{"formula": "tetragonal GaInCu2Pt4", "sg": "No. 139", "xc": "rev-vdW-DF2", "volume of the unit cell [Å³]": 238.5, "number of formula units Z": 2, "volume per atom [Å³]": 14.91}